First-principles data

With SCAN, we obtain for B2 CaCd (space group Pm-3m) a conventional cell volume (2 atoms) of 54.39 Å³.

With HISS+SOC, we obtain for Ta2MoCN2 (space group Ama2, orthorhombic) a conventional cell volume (24 atoms) of 265.0 Å³ and a volume per atom of 11.04 Å³.

With DFT (PBEsol), we obtain for Pt2AlSi (space group P2_1/m, monoclinic) a conventional cell volume (Z = 2) of 121.5 Å³.

Calculations on IrRh7 (space group Fm-3m, cubic) with BLYP yield a conventional cell volume of 478.0 Å³ and a number of atoms in the cell of 32.

Calculations on TbHg3 (space group P6_3/mmc, hexagonal) with r2SCAN meta-GGA yield a conventional cell volume (8 atoms) of 186.8 Å³.

With r2SCAN meta-GGA, we obtain for Pd2ZrGa (space group Fm-3m, cubic) a conventional cell volume of 263.7 Å³ and a number of formula units Z of 4.

With DFT (PBEsol), we obtain for LaPt4In (space group F-43m) a conventional cell volume of 445.1 Å³, a number of atoms in the cell of 24 and a volume per atom of 18.55 Å³.

With rev-vdW-DF2, we obtain for TaPt2Se4STe (space group Cm, monoclinic) a conventional cell volume (18 atoms) of 396.5 Å³ and a volume per atom of 22.03 Å³.